Calculated properties

| Crystal | Symmetry | System | Functional | Remark | Result |
|---|---|---|---|---|---|
| P3_121 GeO2(10-11) on R-3c Al2O3(01-12) | - | - | r2SCAN+rVV10 | - | work of separation 1.87 J/m²; shortest distance across 1.78 Å; interface dipole 1.09 eV |
| zinc selenide | - | selenium 3d5/2 core state | DFT-HSE06 | - | binding energy from the valence band top 52.57 eV |
| monoclinic BaAu2SiTe3Se | Cm, No. 8 | - | DFT-PBEsol | - | mean electron mass 0.08 m_e |
| orthorhombic TiBrCl | Pmn2_1, No. 31 | - | DFT-HSE06 | - | calculated least direct gap 2.73 eV |
| R-3m Bi2Te2S(0001) on C2/c BiVO4(010) | - | - | r2SCAN+rVV10 | - | work of separation 0.309 J/m²; shortest distance across 3.16 Å; interface dipole -0.357 eV |
| trigonal SrVAsO6 | P312, No. 149 | lattice fixed to that of BaVAsO6 | LC-ωPBE | - | calculated smallest direct gap 8.555 eV |
| tetragonal Rb4CrBr6 | P4/mnc, No. 128 | - | r2SCAN+U+rVV10 | - | energy above hull 17 meV/atom; density 3.89 g/cm³ |
| orthorhombic AgAlP2S6 | Fdd2, No. 43 | - | r2SCAN shifted to the HSE06 gap | - | refractive index at 589 nm (along a) 2.31; refractive index at 589 nm (along b) 2.41; refractive index at 589 nm (along c) 2.55 |
| hexagonal TaW3Se8 | P-6m2, No. 187 | uniaxial [11-20] strain of -2% | r2SCAN+D3(BJ) | - | volume 20.7 Å³/atom |
| orthorhombic NiCu5Zn6 | Immm, No. 71 | - | DFT-r2SCAN | - | electrons per atom (filled shells, Ni 3d) 9.1; band centre from the Fermi level (filled shells, Ni 3d) -1.67 eV; electrons per atom (filled shells, Cu 3d) 9.8; band centre from the Fermi level (filled shells, Cu 3d) -3.40 eV; electrons per atom (filled shells, Zn 3d) 10; band centre from the Fermi level (filled shells, Zn 3d) -7.66 eV |
| orthorhombic ordered Hg0.5Cd0.5S | Pmn2_1, No. 31 | holes | r2SCAN with spin–orbit coupling | The undoped crystal's own electrons and holes change the coefficient by 10 μV/K or more up to 10¹⁸ per cm³ at 600 K and up to 10¹⁹ at 900 K, and the second set's often at heavier doping and lower temperature too. Those values, of which some even have their sign reversed, hang on the gap, and on giving electrons and holes the same relaxation time. r2SCAN usually makes a gap too narrow. HSE06 gives these bands a gap of 1.25 eV | highest power factor over relaxation time (300 K) 8.9 ×10¹⁰ W/(m K² s); highest power factor over relaxation time (600 K) 27 ×10¹⁰ W/(m K² s); highest power factor over relaxation time (900 K) 47 ×10¹⁰ W/(m K² s) |
| orthorhombic La5Sn2Sb2 | Cmce, No. 64 | Sb-121 Moessbauer spectrometry | r2SCAN+rVV10 | - | isomer shift against InSb (Sb) 1.17 mm/s; quadrupole coupling (Sb) 2.07 mm/s; field gradient Vzz (Sb) 4.71 ×10²¹ V/m²; field gradient's asymmetry (Sb) 0.97 |
| orthorhombic Hf8Ga3Ge11BiTe | Amm2, No. 38 | - | DFT-r2SCAN | - | energy of formation -0.50 eV/atom |
| hexagonal Hf3N | P6_322, No. 182 | - | DFT-r2SCAN | - | permittivity at 633 nm (ε1) 1.4; permittivity at 633 nm (ε2) 16 |
| monoclinic SrCoN3 | C2/m, No. 12 | - | DFT-r2SCAN | - | field gradient Vzz (Sr) -3.14 ×10²¹ V/m²; field gradient's asymmetry (Sr) 0.56; quadrupole coupling size (Sr) 23.2 MHz; highest NQR line (Sr) 3.76 MHz; field gradient Vzz (Co) -8.96 ×10²¹ V/m²; field gradient's asymmetry (Co) 0.56 |
| hexagonal NdNi5Sn | P6_3/mmc, No. 194 | - | DFT-r2SCAN | - | electrons per atom (filled shells, Nd 5d) 2.6; band centre from the Fermi level (filled shells, Nd 5d) -2.93 eV; electrons per atom (filled shells, Ni 3d) 8.9; band centre from the Fermi level (filled shells, Ni 3d) -1.88 eV; electrons per atom (filled shells, Sn 5s) 1.4; band centre from the Fermi level (filled shells, Sn 5s) -8.29 eV |
| monoclinic Bi6Zn2Ru8O27 | C2, No. 5 | - | DFT-r2SCAN | - | density 8.14 g/cm³; energy above competing phases 44 meV/atom; cohesive energy 4.56 eV/atom; states at Fermi level 0.13 per eV per atom |
| MnCo4Ga3 | R-3m | -3.6% biaxial strain in the (0001) plane, other dimensions held | DFT-HSE06 | - | calculated band gap 0.00 eV |
| monoclinic Ni5In | C2/m, No. 12 | - | DFT-PBEsol | - | lowest optical phonon at the zone centre (negative if imaginary) 109.0 cm⁻¹ |
| amorphous Sn73Si27 oxide | - | - | r2SCAN with HSE06's shift | a learned potential made the glass | refractive index at 633 nm 1.884 |
| 2H-silver | - | - | DFT-r2SCAN | - | elastic constant (C11) 146 GPa; elastic constant (C12) 92.0 GPa; elastic constant (C13) 72.1 GPa; elastic constant (C33) 164 GPa; elastic constant (C44) 26.1 GPa |
| AcAlI | P-3m1 | - | r2SCAN+rVV10 | - | nearest neighbours (Al–Al) 2.61 Å; nearest neighbours (Al–Ac) 3.38 Å; nearest neighbours (Ac–I) 3.40 Å |
| TbErCu2O4 | P-3m1 | - | r2SCAN shifted to the HSE06 gap | 4f levels left out | onset of direct absorption at 1 per μm 4.04 eV; calculated onset above band gap 0.10 eV; onset of direct absorption at 10 per μm 4.09 eV; direct absorption at 589 nm 0.00 per μm; efficiency of an ideal solar cell 0.5 μm thick by direct absorption 0.0 % |
| PaIrAl | P-62m | - | DFT-r2SCAN | - | absorption of a small sphere in water (400 to 700 nm) 11 μm²/μm³; absorption of a small sphere in water (700 to 1350 nm) 4.5 μm²/μm³ |